[r2SCAN+U+rVV10] Mn3Cl8 (C2/m): unit cell volume (Z = 2) = 489.3 Å³
[r2SCAN] CdZnSbAs (#14): cell volume V = 386.4 Å³, number of formula units Z = 4
[PBEsol] HfCoIn5 intermetallic (#123): volume of the conventional unit cell = 142.1 Å³, number of formula units Z = 1
[SevenNet-l3i5 (machine-learned potential)] Li4YNbO6 (C2): conventional cell volume (24 atoms) = 254.1 Å³, volume per atom = 10.59 Å³